With r2SCAN, we obtain for Hf3 N6 P1 in Cmc2_1 a mean Bader charge (Hf) of 2.51 e, a mean Bader charge (P) of 3.55 e and a mean Bader charge (N) of -1.85 e. Calculations on N4 Ta1 Zr3 in R-3m with r2SCAN yield a mean Bader charge (Zr) of 1.95 e, a mean Bader charge (Ta) of 2.00 e and a mean Bader charge (N) of -1.96 e. Calculations on Na3CmF8 in I4/mmm with r2SCAN yield a mean Bader charge (Na) of 0.91 e, a mean Bader charge (Cm) of 2.74 e and a mean Bader charge (F) of -0.69 e. Calculations on Mg5Rh6P in Immm with r2SCAN yield a mean Bader charge (Mg) of 1.59 e, a mean Bader charge (Rh) of -1.29 e and a mean Bader charge (P) of -0.17 e. Calculations on In1 O6 Pt3 in Cmmm with r2SCAN yield a mean Bader charge (Pt) of 1.28 e, a mean Bader charge (In) of 1.92 e and a mean Bader charge (O) of -0.96 e. With r2SCAN, we obtain for Fe1 Sn2 Y6 in P-62m a mean Bader charge (Y) of 1.30 e, a mean Bader charge (Fe) of -3.03 e and a mean Bader charge (Sn) of -2.40 e. With r2SCAN, we obtain for Ni2 Rh1 Zn4 in I4/mmm a mean Bader charge (Ni) of -0.23 e, a mean Bader charge (Rh) of -0.72 e and a mean Bader charge (Zn) of 0.29 e. With r2SCAN+U, we obtain for Cr1 F8 H2 K2 in P2_1/c a mean Bader charge (K) of 0.92 e, a mean Bader charge (Cr) of 2.32 e, a mean Bader charge (H) of 0.75 e and a mean Bader charge (F) of -0.71 e. With r2SCAN, we obtain for Ba2 O6 Os1 Pd1 in C2/m a mean Bader charge (Ba) of 1.59 e, a mean Bader charge (Pd) of 0.89 e, a mean Bader charge (Os) of 2.52 e and a mean Bader charge (O) of -1.10 e. Calculations on Ba3 Bi2 S1 Sr1 in Immm with r2SCAN+rVV10 yield a mean Bader charge (Ba) of 1.32 e, a mean Bader charge (Sr) of 1.41 e, a mean Bader charge (Bi) of -1.93 e and a mean Bader charge (S) of -1.50 e. Calculations on Hf2Co2In in Immm with r2SCAN yield a mean Bader charge (Hf) of 1.43 e, a mean Bader charge (Co) of -1.20 e and a mean Bader charge (In) of -0.46 e. Calculations on Sm1 Tl3 in Pm-3m with r2SCAN yield a mean Bader charge (Sm) of 1.40 e and a mean Bader charge (Tl) of -0.47 e. Calculations on La2 O1 Y1 Zn1 in P4/mmm with r2SCAN yield a mean Bader charge (La) of 1.00 e, a mean Bader charge (Y) of 1.17 e, a mean Bader charge (Zn) of -1.64 e and a mean Bader charge (O) of -1.53 e. Calculations on Sc2 Se1 Zr1 in Cmcm with r2SCAN yield a mean Bader charge (Sc) of 1.11 e, a mean Bader charge (Zr) of -0.52 e and a mean Bader charge (Se) of -1.71 e. Calculations on Cu6MnTaSe8 in F-43m with r2SCAN yield a mean Bader charge (Cu) of 0.40 e, a mean Bader charge (Mn) of 0.98 e, a mean Bader charge (Ta) of 1.68 e and a mean Bader charge (Se) of -0.63 e. With r2SCAN, we obtain for ZrVCo in Amm2 a mean Bader charge (Zr) of 1.24 e, a mean Bader charge (V) of -0.02 e and a mean Bader charge (Co) of -1.22 e. With r2SCAN, we obtain for germanium(IV) nitride in I-43d a mean Bader charge (Ge) of 2.18 e and a mean Bader charge (N) of -1.64 e. Calculations on Cd1 Cl8 Cu3 in C2/m with r2SCAN+U+rVV10 yield a mean Bader charge (Cu) of 1.02 e, a mean Bader charge (Cd) of 1.20 e and a mean Bader charge (Cl) of -0.53 e. Calculations on Ag1 La2 Ni4 Sb3 in P-4m2 with r2SCAN yield a mean Bader charge (La) of 1.55 e, a mean Bader charge (Ni) of -0.36 e, a mean Bader charge (Ag) of -0.31 e and a mean Bader charge (Sb) of -0.45 e. With r2SCAN, we obtain for LiNd4Ge4 in Pnma a mean Bader charge (Li) of 0.86 e, a mean Bader charge (Nd) of 1.40 e and a mean Bader charge (Ge) of -1.62 e. Calculations on BaPdZn2 in Cmcm with r2SCAN yield a mean Bader charge (Ba) of 1.18 e, a mean Bader charge (Pd) of -0.95 e and a mean Bader charge (Zn) of -0.11 e. With r2SCAN, we obtain for Ca1 Ni3 Sn2 in P6_3/mmc a mean Bader charge (Ca) of 1.40 e, a mean Bader charge (Ni) of -0.34 e and a mean Bader charge (Sn) of -0.19 e. Calculations on Y11Mg9Cu4 in Cmmm with r2SCAN yield a mean Bader charge (Y) of 1.17 e and a mean Bader charge (Cu) of -2.59 e. With r2SCAN+rVV10, we obtain for Bi1 La2 Sb1 in R-3m a mean Bader charge (La) of 1.58 e, a mean Bader charge (Bi) of -1.54 e and a mean Bader charge (Sb) of -1.62 e. Calculations on B2 C2 La1 in P4/mbm with r2SCAN yield a mean Bader charge (La) of 1.68 e, a mean Bader charge (B) of 1.71 e and a mean Bader charge (C) of -2.55 e. With r2SCAN+rVV10, we obtain for ordered CaTe0.75S0.25 in P2/c a mean Bader charge (Ca) of 1.49 e, a mean Bader charge (Te) of -1.46 e and a mean Bader charge (S) of -1.56 e. Calculations on Al2 O12 Se4 Sr1 in P-1 with r2SCAN yield a mean Bader charge (Sr) of 1.72 e, a mean Bader charge (Al) of 2.60 e, a mean Bader charge (Se) of 2.10 e and a mean Bader charge (O) of -1.28 e. With r2SCAN, we obtain for Ti3V3Sb2 in R32 a mean Bader charge (Ti) of 0.90 e, a mean Bader charge (V) of 0.17 e and a mean Bader charge (Sb) of -1.60 e. Calculations on Al4 Ga7 Zn1 in P-1 with r2SCAN yield a mean Bader charge (Zn) of -0.05 e, a mean Bader charge (Ga) of -0.33 e and a mean Bader charge (Al) of 0.60 e. Calculations on Ag1 In1 Sr1 in Pnma with r2SCAN yield a mean Bader charge (Sr) of 1.34 e, a mean Bader charge (Ag) of -0.94 e and a mean Bader charge (In) of -0.41 e. Calculations on Al5 Au1 Fe4 in P4/mmm with r2SCAN yield a mean Bader charge (Fe) of -1.63 e, a mean Bader charge (Au) of -1.61 e and a mean Bader charge (Al) of 1.62 e. With r2SCAN, we obtain for Ga1 Sn2 in R-3m a mean Bader charge (Ga) of -0.04 e and a mean Bader charge (Sn) of 0.02 e.